Calculated properties

Crystal; Symmetry; Functional; Remark; Result
rhombohedral Tl3AsSe3; R3m; r²SCAN+rVV10; -; "unit-cell volume (hexagonal axes) 604.0 Å³; number of atoms in the cell 21"
InAlPAs; Pmm2; rVV10; -; "unit cell volume 100.7 Å³; number of atoms in the cell 4"
hexagonal LuS; P63/mmc; r2SCAN meta-GGA; -; "unit-cell volume (Z = 2) 78.59 Å³; volume per atom 19.65 Å³"
tetragonal AuPt3Y2Ge4; P-4m2; r2SCAN meta-GGA; -; "unit cell volume 187.5 Å³; number of atoms in the cell 10; volume per atom 18.75 Å³"
monoclinic CoPS3; C2/m; revPBE; it relaxed far from the starting structure; cell volume V (Z = 4) 521.8 Å³
orthorhombic Pt5Ti; Cmmm; HSE06 hybrid DFT; -; unit cell volume (Z = 2) 180.0 Å³
trigonal Sn2Ir2Zn; P-3m1; r2SCAN meta-GGA; -; cell volume (Z = 1) 90.40 Å³
Sc2GaSi2; P4/mbm; HSE06 hybrid DFT; -; "cell volume 172.8 Å³; number of formula units Z 2"
orthorhombic Ti3VC4; Cmmm; LAK; -; "cell volume 160.2 Å³; number of atoms in the cell 16"
Si4S7O; P1; r2SCAN meta-GGA; -; "cell volume (12 atoms) 257.5 Å³; volume per atom 21.46 Å³"
cubic Ir3Ru; Pm-3m; WC; -; "conventional cell volume 55.91 Å³; number of atoms in the cell 4"
monoclinic BiLaNa2Te3S; Pm; r2SCAN meta-GGA; -; volume of the unit cell (8 atoms) 255.0 Å³